First-principles data

hexagonal ordered MoSe₀.₅S₁.₅ in P6̄m2 was studied in r2SCAN with spin–orbit coupling (remark: The undoped crystal's own electrons and holes change the coefficient by 10 μV/K or more up to 10¹⁹ per cm³ at 900 K, and the second set's often at heavier doping and lower temperature too. Those values hang on the gap, and on giving electrons and holes the same relaxation time. r2SCAN usually makes a gap too narrow), where its Seebeck coefficient at zero doping and T = 600 K equals -167 uV/K and its Seebeck coefficient at zero doping and T = 900 K equals -122 uV/K. Within r2SCAN+U, rhombohedral Pu₇PBr₁₂ in R3̄ is found to have a magnetisation μ0M of 0.69 T and a spin polarization ratio at the Fermi level of 100 %. Measurements on CdS (P63mc) find a static permittivity of 9.5 (298 K). zinc-blende CdS in F-43m was studied in r2SCAN, where its orientationally averaged static dielectric constant ε(0) equals 9.1, its average polar optical phonon energy ħω_po equals 36 meV and its mean phonon frequency equals 21 meV. Within r2SCAN, tetragonal Pt₂NiIn in I4/mmm is found to have a real dielectric function ε1(633 nm) of -2.8 and an imaginary part of the dielectric function at 633 nm of 23. orthorhombic ordered Mg₀.₇₅Zn₀.₂₅Se in Pmn2₁ (temperature: 300) was studied in Boltzmann equation in r2SCAN+rVV10, where its average κL at 300 K (BTE, r2SCAN) equals 11.62 W/m-K, its r2SCAN BTE phonon thermal conductivity κph in the direction of poorest heat conduction at 300 K equals 11.28 W/m-K, its r2SCAN Boltzmann-transport lattice thermal conductivity anisotropy (highest/lowest direction) at 300 K equals 1.07, its r2SCAN BTE mode-averaged phonon linewidth normalized by frequency at 300 K equals 0.81 % and its fractional contribution of intermode tunnelling to κph at T = 300 K from the phonon Boltzmann equation in r2SCAN equals 1.14 %. A barium-on-lanthanum antisite defect in monoclinic Ba₂LaAg₅S₆ in C2/m (growth conditions giving the lowest defect formation energy) was studied in r2SCAN with HSE06 band edges, where its charge-state 0 formation energy (EF at the VB maximum) equals 1.02 eV and its charge-state -1 formation energy (EF at the VB maximum) equals 1.09 eV. Within PET-OMat-S (machine-learned potential), tetragonal ordered Mg₀.₂₅Zn₀.₇₅O in P4̄m2 is found to have a V/N of 12.4 Å³/atom. cubic PbTe (110) grown on monoclinic Y₂Si₂O₇ (010) was studied in r2SCAN+rVV10, where its ideal work of separation (W_sep) equals 0.81 J/m2, its shortest interfacial contact distance equals 2.32 angstrom and its dipole-induced potential shift at the interface equals 1.66 eV. Within r2SCAN shifted to the HSE06 gap, monoclinic MgPH in C2 is found to have a direct absorption onset at α = 1 μm⁻¹ of 3.32 eV, a calculated energy difference ΔE (absorption onset minus band gap) of 0.47 eV, a direct absorption onset at α = 10 μm⁻¹ of 3.76 eV, an α at 589 nm (direct transitions only) of 0.00 per μm and an ideal solar cell efficiency for a 0.5 μm thick absorber with direct absorption only of 1.8 %. Within r2SCAN, monoclinic PbHfO₄ in P2/c is found to have an incompressibility of 161 GPa. Within r2SCAN+rVV10, amorphous Sb24Ge14Te62 (remark: a learned potential made the glass; this method failed its lab check; its conductivities tend to be low) is found to have an AF thermal conductivity at 100 K of 0.143 W/m-K, an AF thermal conductivity at 150 K of 0.148 W/m-K, an AF thermal conductivity at 200 K of 0.151 W/m-K, an AF thermal conductivity at 250 K of 0.152 W/m-K, an AF thermal conductivity at 400 K of 0.153 W/m-K and an AF thermal conductivity at 500 K of 0.153 W/m-K. Within r2SCAN+rVV10 with HSE06 band edges, an interstitial hydrogen atom in rhombohedral PtS₂ (platinum disulfide) in R3̄m is found to have a number of singly occupied orbitals in the +1 charge state of 0.00, a number of singly occupied orbitals in the 0 charge state of 1 and a number of singly occupied orbitals in the -1 charge state of 0.00. Within r2SCAN, cubic Cu₃Ti₄O₁₂ in Im3̄ is found to have a spectral position of the reflectivity minimum of 460 nm and a reflectance at the local minimum of the reflection spectrum of 22 %. Within r2SCAN, an interstitial nitrogen atom in tetragonal ordered Hf₀.₂Zr₀.₈C in I4/mmm is found to have a Δμ_tot of the cell upon incorporation of a single N atom of 0.00 μB. rhombohedral Mg₃WO₆ in R3̄ was studied in r2SCAN, where its wavenumber ν̃ of the most intense IR line equals 614 1/cm, its highest infrared intensity among the vibrational modes equals 2233 km/mol, its total infrared absorption intensity equals 9576 km/mol and its frequency of the highest polar LO mode equals 818 1/cm. Within r2SCAN, Zr2Ti4Zn3N3 in C2/c is found to have a g(EF) of 0.45 per eV per atom. Within HSE06, monoclinic ZnC₄N₂H₄I₂ in P2₁/m is found to have a calculated direct band gap of 2.70 eV, a calculated band gap including spin-orbit coupling of 2.54 eV and a calculated direct band gap with SOC of 2.55 eV. Within r2SCAN, tetragonal MnAu₆Al in I4/mmm is found to have an average partial charge on manganese by Bader partitioning of 1.06 e, an average partial charge on gold by Bader partitioning of -0.50 e and an average partial charge on aluminum by Bader partitioning of 1.94 e. Within r2SCAN+U, orthorhombic K₃Ni(CO₃)(PO₄) in Pmmn is found to have an average partial charge on potassium by Bader partitioning of 0.87 e, an average partial charge on nickel by Bader partitioning of 1.41 e, an average partial charge on carbon by Bader partitioning of 2.32 e, an average partial charge on phosphorus by Bader partitioning of 3.86 e and an average partial charge on oxygen by Bader partitioning of -1.46 e. Within PET-OMat-S (machine-learned potential), MgFeF6 in R-3 (+2.4% biaxial strain in the (0001) plane, other dimensions held) is found to have a lowest optical-branch frequency at the BZ center (negative for an imaginary mode) of 88.90 1/cm. orthorhombic RhCuZn₄ in Cmcm was studied in r2SCAN, where its unscreened Drude plasma energy equals 5.67 eV, its lowest principal unscreened plasma frequency equals 5.22 eV, its lowest plasmon energy equals 14.18 eV, its Q_LSP (−ε′/ε″) at 633 nm equals 0.54, its solar absorptance of an opaque sample equals 33 % and its VLT (10 nm film) equals 32 %. Within r2SCAN, monoclinic Zr₂₄W₇N₄₈Te in Cm is found to have a mass density of 7.08 g cm⁻³, a formation energy ΔEcp relative to the most competing phases of 42 meV atom⁻¹ and an energy of cohesion of 6.65 eV atom⁻¹. rhombohedral Zn₃Al₂Se₆ in R3 (at a temperature of 600 K) was studied in r2SCAN, where its frequency at 50% cumulative lattice thermal conductivity equals 35 1/cm and its frequency at 90% cumulative lattice thermal conductivity equals 64 1/cm. A (102̄) slab of chondrodite Mg₅Si₂O₈F₂ (F termination above Mg) was studied in r2SCAN, where its γ_surf equals 1.30 J/m2. monoclinic Ca₂MnBiO₆ in C2/m (-2.4% strain applied along the [010] axis) was studied in PBEsol+DMFT, where its calculated band gap equals 0.00 eV. Within r2SCAN+rVV10, tetragonal Ga₂AsP (100) [zincblende (110)] grown on cubic BaSnO₃ (100) is found to have an ideal work of separation (W_sep) of 1.15 J/m2, a shortest interfacial contact distance of 1.90 angstrom and a dipole-induced potential shift at the interface of 0.980 eV. cubic La₄Pd₁₂Ag in Im3̄m was studied in r2SCAN, where its modulus of rigidity (G) equals 25.3 GPa, its modulus of elasticity in tension equals 70.7 GPa, its Poisson's ratio equals 0.40, its mass density equals 9.93 g cm⁻³, its hydrostatic bulk modulus equals 117 GPa and its universal anisotropy index A^U equals 0.02. Within PBEsol, trigonal NaCe₂Y₅Th₂N₁₀ in P3m1 (compare: mixture) is found to have a volume calculated with the PBEsol functional of 15.31 Å³/atom, a PBEsol formation enthalpy ΔHf at 0 K of -1.579 eV atom⁻¹ and a largest magnetic moment on any atom in GGA-PBEsol of 0.15 μB. MoNi3 in Pmmn (at 300 K) was studied in r2SCAN, where its heat-carrier mean free path (median) equals 15 nm, its median velocity of the phonons responsible for heat conduction equals 2.6 km s⁻¹ and its thermal-conductivity-weighted median phonon lifetime equals 7.0 ps. Within r2SCAN, the (0001) surface of VFe3Si2 in P-3m1 is found to have a γ_surf of 1.82 J/m2. Within PBEsol with spin–orbit coupling, Ta3W in Immm is found to have an electron-phonon interaction constant λel-ph of 0.52, a percentage of the electron-phonon coupling constant λ from the three lowest branches of 36 %, a superconducting Tc of 1.3 K, a Tc (anisotropic) of 1.5 K, a McMillan Tc of 1.5 K and a superconducting transition temperature from the Allen–Dynes formula of 1.5 K. tetragonal HfPt₁₂In₃ in P4/mmm was studied in r2SCAN, where its g(EF) equals 0.66 per eV per atom.